We ran r²SCAN+rVV10 on VS3 in P21/m, no. 11 and found that its isochoric heat capacity (50 K) is 14.0 J/(mol K), its isochoric heat capacity (100 K) is 41.6 J/(mol K), its isochoric heat capacity (200 K) is 73.2 J/(mol K), its isochoric heat capacity (298 K) is 85.6 J/(mol K), its isochoric heat capacity (600 K) is 95.6 J/(mol K) and its isochoric heat capacity (1000 K) is 98.4 J/(mol K).

When hexagonal iron monostannide (FeSn) is calculated with r²SCAN, the isochoric heat capacity (50 K) is 15.0 J/(mol K), the isochoric heat capacity (100 K) is 32.6 J/(mol K), the isochoric heat capacity (200 K) is 44.2 J/(mol K), the isochoric heat capacity (298 K) is 47.2 J/(mol K), the isochoric heat capacity (600 K) is 49.2 J/(mol K) and the isochoric heat capacity (1000 K) is 49.6 J/(mol K).

We ran r²SCAN+U on Ba2CoInO5 in P21 and found that its isochoric heat capacity (50 K) is 45.9 J/(mol K), its isochoric heat capacity (100 K) is 99.9 J/(mol K), its isochoric heat capacity (200 K) is 163.8 J/(mol K), its isochoric heat capacity (298 K) is 190.8 J/(mol K), its isochoric heat capacity (600 K) is 215.1 J/(mol K) and its isochoric heat capacity (1000 K) is 220.5 J/(mol K).

We ran r²SCAN+rVV10 on Pb2Te3 in C2/c, no. 15 and found that its isochoric heat capacity (50 K) is 88.0 J/(mol K), its isochoric heat capacity (100 K) is 112.5 J/(mol K), its isochoric heat capacity (200 K) is 121.5 J/(mol K), its isochoric heat capacity (298 K) is 123.0 J/(mol K), its isochoric heat capacity (600 K) is 124.5 J/(mol K) and its isochoric heat capacity (1000 K) is 124.5 J/(mol K).

When Li2ZnW2O8 in P-1, no. 2 is calculated with r²SCAN, the isochoric heat capacity (50 K) is 34 J/(mol K), the isochoric heat capacity (100 K) is 92 J/(mol K), the isochoric heat capacity (200 K) is 187 J/(mol K), the isochoric heat capacity (298 K) is 239 J/(mol K), the isochoric heat capacity (600 K) is 296 J/(mol K) and the isochoric heat capacity (1000 K) is 313 J/(mol K).

We ran r²SCAN+U on LiCaVF6 in P312, no. 149 and found that its isochoric heat capacity (50 K) is 28.8 J/(mol K), its isochoric heat capacity (100 K) is 84.6 J/(mol K), its isochoric heat capacity (200 K) is 157.5 J/(mol K), its isochoric heat capacity (298 K) is 188.1 J/(mol K), its isochoric heat capacity (600 K) is 214.2 J/(mol K) and its isochoric heat capacity (1000 K) is 220.5 J/(mol K).

We ran r²SCAN on AuGaS2 in R-3m, no. 166 and found that its isochoric heat capacity (50 K) is 30.8 J/(mol K), its isochoric heat capacity (100 K) is 55.2 J/(mol K), its isochoric heat capacity (200 K) is 81.2 J/(mol K), its isochoric heat capacity (298 K) is 90.0 J/(mol K), its isochoric heat capacity (600 K) is 97.2 J/(mol K) and its isochoric heat capacity (1000 K) is 98.8 J/(mol K).

When Y2SiO4S in Pbcm, no. 57 is calculated with r²SCAN, the isochoric heat capacity (50 K) is 20.8 J/(mol K), the isochoric heat capacity (100 K) is 64.0 J/(mol K), the isochoric heat capacity (200 K) is 120.0 J/(mol K), the isochoric heat capacity (298 K) is 148.0 J/(mol K), the isochoric heat capacity (600 K) is 181.6 J/(mol K) and the isochoric heat capacity (1000 K) is 192.0 J/(mol K).

We ran r²SCAN on NaCu2O2 in Pnma, no. 62 and found that its isochoric heat capacity (50 K) is 20.0 J/(mol K), its isochoric heat capacity (100 K) is 50.0 J/(mol K), its isochoric heat capacity (200 K) is 86.0 J/(mol K), its isochoric heat capacity (298 K) is 103.0 J/(mol K), its isochoric heat capacity (600 K) is 118.5 J/(mol K) and its isochoric heat capacity (1000 K) is 122.5 J/(mol K).

When Rb6HgS4 in P63mc, no. 186 is calculated with r²SCAN+rVV10, the isochoric heat capacity (50 K) is 144 J/(mol K), the isochoric heat capacity (100 K) is 219 J/(mol K), the isochoric heat capacity (200 K) is 257 J/(mol K), the isochoric heat capacity (298 K) is 266 J/(mol K), the isochoric heat capacity (600 K) is 273 J/(mol K) and the isochoric heat capacity (1000 K) is 274 J/(mol K).

We ran r²SCAN+U on Rb2Nb6VCl18 in R-3 and found that its isochoric heat capacity (50 K) is 167 J/(mol K), its isochoric heat capacity (100 K) is 383 J/(mol K), its isochoric heat capacity (200 K) is 564 J/(mol K), its isochoric heat capacity (298 K) is 621 J/(mol K), its isochoric heat capacity (600 K) is 659 J/(mol K) and its isochoric heat capacity (1000 K) is 670 J/(mol K).

When Ba4PdP2 in I-42d, no. 122 is calculated with r²SCAN+rVV10, the isochoric heat capacity (50 K) is 96.6 J/(mol K), the isochoric heat capacity (100 K) is 142.1 J/(mol K), the isochoric heat capacity (200 K) is 164.5 J/(mol K), the isochoric heat capacity (298 K) is 170.1 J/(mol K), the isochoric heat capacity (600 K) is 173.6 J/(mol K) and the isochoric heat capacity (1000 K) is 174.3 J/(mol K).

We ran r²SCAN+rVV10 on ZnIn2SnSb4 in I-42m, no. 121 and found that its isochoric heat capacity (50 K) is 88.0 J/(mol K), its isochoric heat capacity (100 K) is 150.4 J/(mol K), its isochoric heat capacity (200 K) is 184.8 J/(mol K), its isochoric heat capacity (298 K) is 192.8 J/(mol K), its isochoric heat capacity (600 K) is 197.6 J/(mol K) and its isochoric heat capacity (1000 K) is 199.2 J/(mol K).

When cadmium germanium nitride (CdGeN2) in I-42d, no. 122 is calculated with r²SCAN, the isochoric heat capacity (50 K) is 14.8 J/(mol K), the isochoric heat capacity (100 K) is 33.2 J/(mol K), the isochoric heat capacity (200 K) is 58.0 J/(mol K), the isochoric heat capacity (298 K) is 73.2 J/(mol K), the isochoric heat capacity (600 K) is 91.2 J/(mol K) and the isochoric heat capacity (1000 K) is 96.4 J/(mol K).

When zinc selenate (ZnSeO4) in Cmcm, no. 63 is calculated with r²SCAN, the isochoric heat capacity (50 K) is 19.8 J/(mol K), the isochoric heat capacity (100 K) is 50.4 J/(mol K), the isochoric heat capacity (200 K) is 89.4 J/(mol K), the isochoric heat capacity (298 K) is 110.4 J/(mol K), the isochoric heat capacity (600 K) is 135.6 J/(mol K) and the isochoric heat capacity (1000 K) is 144.0 J/(mol K).

We ran r²SCAN on Cu2Sc2Ge4O13 in P21/m, no. 11 and found that its isochoric heat capacity (50 K) is 57 J/(mol K), its isochoric heat capacity (100 K) is 158 J/(mol K), its isochoric heat capacity (200 K) is 300 J/(mol K), its isochoric heat capacity (298 K) is 380 J/(mol K), its isochoric heat capacity (600 K) is 475 J/(mol K) and its isochoric heat capacity (1000 K) is 504 J/(mol K).

We ran r²SCAN+rVV10 on PdSe2O5 in C2/c, no. 15 and found that its isochoric heat capacity (50 K) is 31.2 J/(mol K), its isochoric heat capacity (100 K) is 68.0 J/(mol K), its isochoric heat capacity (200 K) is 120.8 J/(mol K), its isochoric heat capacity (298 K) is 150.4 J/(mol K), its isochoric heat capacity (600 K) is 183.2 J/(mol K) and its isochoric heat capacity (1000 K) is 193.6 J/(mol K).

When Ba2Cu3O4F2 in I4/mmm is calculated with r²SCAN, the isochoric heat capacity (50 K) is 66 J/(mol K), the isochoric heat capacity (100 K) is 140 J/(mol K), the isochoric heat capacity (200 K) is 208 J/(mol K), the isochoric heat capacity (298 K) is 236 J/(mol K), the isochoric heat capacity (600 K) is 263 J/(mol K) and the isochoric heat capacity (1000 K) is 271 J/(mol K).

When K2CuBr3 in Pnma, no. 62 is calculated with r²SCAN+rVV10, the isochoric heat capacity (50 K) is 79.8 J/(mol K), the isochoric heat capacity (100 K) is 123.6 J/(mol K), the isochoric heat capacity (200 K) is 142.2 J/(mol K), the isochoric heat capacity (298 K) is 146.4 J/(mol K), the isochoric heat capacity (600 K) is 148.8 J/(mol K) and the isochoric heat capacity (1000 K) is 149.4 J/(mol K).

When Lu3Ni6Si2 in Im-3m, no. 229 is calculated with r²SCAN, the isochoric heat capacity (50 K) is 67 J/(mol K), the isochoric heat capacity (100 K) is 162 J/(mol K), the isochoric heat capacity (200 K) is 233 J/(mol K), the isochoric heat capacity (298 K) is 254 J/(mol K), the isochoric heat capacity (600 K) is 270 J/(mol K) and the isochoric heat capacity (1000 K) is 273 J/(mol K).

When monoclinic Cr3Te4 is calculated with r²SCAN+rVV10, the isochoric heat capacity (50 K) is 65.8 J/(mol K), the isochoric heat capacity (100 K) is 125.3 J/(mol K), the isochoric heat capacity (200 K) is 159.6 J/(mol K), the isochoric heat capacity (298 K) is 167.3 J/(mol K), the isochoric heat capacity (600 K) is 172.9 J/(mol K) and the isochoric heat capacity (1000 K) is 173.6 J/(mol K).

When Cd2Br3F in C2/m, no. 12 is calculated with r²SCAN+rVV10, the isochoric heat capacity (50 K) is 66.0 J/(mol K), the isochoric heat capacity (100 K) is 110.4 J/(mol K), the isochoric heat capacity (200 K) is 136.8 J/(mol K), the isochoric heat capacity (298 K) is 143.4 J/(mol K), the isochoric heat capacity (600 K) is 148.2 J/(mol K) and the isochoric heat capacity (1000 K) is 148.8 J/(mol K).

We ran r²SCAN on TiMoC2 in R3m, no. 160 and found that its isochoric heat capacity (50 K) is 2.8 J/(mol K), its isochoric heat capacity (100 K) is 17.2 J/(mol K), its isochoric heat capacity (200 K) is 48.0 J/(mol K), its isochoric heat capacity (298 K) is 67.6 J/(mol K), its isochoric heat capacity (600 K) is 89.2 J/(mol K) and its isochoric heat capacity (1000 K) is 95.6 J/(mol K).

We ran r²SCAN+rVV10 on RbK2Br3 in P-3m1 and found that its isochoric heat capacity (50 K) is 90.0 J/(mol K), its isochoric heat capacity (100 K) is 129.6 J/(mol K), its isochoric heat capacity (200 K) is 144.0 J/(mol K), its isochoric heat capacity (298 K) is 147.0 J/(mol K), its isochoric heat capacity (600 K) is 148.8 J/(mol K) and its isochoric heat capacity (1000 K) is 149.4 J/(mol K).

We ran r²SCAN+rVV10 on HgCd4S5 in R3m, no. 160 and found that its isochoric heat capacity (50 K) is 93 J/(mol K), its isochoric heat capacity (100 K) is 154 J/(mol K), its isochoric heat capacity (200 K) is 214 J/(mol K), its isochoric heat capacity (298 K) is 232 J/(mol K), its isochoric heat capacity (600 K) is 245 J/(mol K) and its isochoric heat capacity (1000 K) is 248 J/(mol K).

We ran r²SCAN+U on TbCu3Fe4O12 in Im-3, no. 204 and found that its isochoric heat capacity (50 K) is 44 J/(mol K), its isochoric heat capacity (100 K) is 140 J/(mol K), its isochoric heat capacity (200 K) is 296 J/(mol K), its isochoric heat capacity (298 K) is 380 J/(mol K), its isochoric heat capacity (600 K) is 464 J/(mol K) and its isochoric heat capacity (1000 K) is 486 J/(mol K).

We ran r²SCAN on In3(PO4)2 in I-43d, no. 220 and found that its isochoric heat capacity (50 K) is 60 J/(mol K), its isochoric heat capacity (100 K) is 114 J/(mol K), its isochoric heat capacity (200 K) is 183 J/(mol K), its isochoric heat capacity (298 K) is 226 J/(mol K), its isochoric heat capacity (600 K) is 286 J/(mol K) and its isochoric heat capacity (1000 K) is 308 J/(mol K).

We ran r²SCAN on Fe5SiB2 in I4/mcm, no. 140 and found that its isochoric heat capacity (50 K) is 15.2 J/(mol K), its isochoric heat capacity (100 K) is 64.8 J/(mol K), its isochoric heat capacity (200 K) is 131.2 J/(mol K), its isochoric heat capacity (298 K) is 160.8 J/(mol K), its isochoric heat capacity (600 K) is 188.0 J/(mol K) and its isochoric heat capacity (1000 K) is 195.2 J/(mol K).

We ran r²SCAN+rVV10 on half-Heusler NdPdBi and found that its isochoric heat capacity (50 K) is 37.5 J/(mol K), its isochoric heat capacity (100 K) is 61.5 J/(mol K), its isochoric heat capacity (200 K) is 71.1 J/(mol K), its isochoric heat capacity (298 K) is 73.2 J/(mol K), its isochoric heat capacity (600 K) is 74.4 J/(mol K) and its isochoric heat capacity (1000 K) is 74.7 J/(mol K).

We ran r²SCAN+rVV10 on SrCaAuAs in F-43m, no. 216 and found that its isochoric heat capacity (50 K) is 51.2 J/(mol K), its isochoric heat capacity (100 K) is 80.8 J/(mol K), its isochoric heat capacity (200 K) is 94.4 J/(mol K), its isochoric heat capacity (298 K) is 97.2 J/(mol K), its isochoric heat capacity (600 K) is 99.2 J/(mol K) and its isochoric heat capacity (1000 K) is 99.6 J/(mol K).

We ran r²SCAN on CaAs2O6 in P-31m, no. 162 and found that its isochoric heat capacity (50 K) is 14.4 J/(mol K), its isochoric heat capacity (100 K) is 49.5 J/(mol K), its isochoric heat capacity (200 K) is 113.4 J/(mol K), its isochoric heat capacity (298 K) is 154.8 J/(mol K), its isochoric heat capacity (600 K) is 201.6 J/(mol K) and its isochoric heat capacity (1000 K) is 216.0 J/(mol K).

We ran r²SCAN on Ba3Pt2O9 in R-3c and found that its isochoric heat capacity (50 K) is 77 J/(mol K), its isochoric heat capacity (100 K) is 151 J/(mol K), its isochoric heat capacity (200 K) is 242 J/(mol K), its isochoric heat capacity (298 K) is 287 J/(mol K), its isochoric heat capacity (600 K) is 330 J/(mol K) and its isochoric heat capacity (1000 K) is 342 J/(mol K).